Egyptian blue (CaCuSi4O10) (at 300 kelvin) was studied in r²SCAN, where its third-order force as a percentage of the second-order force for classical thermal displacements equals 13.